[r²SCAN] NaTl2TaO4 (Cm) (remark: doubtful): average electron effective mass = 0.62 m₀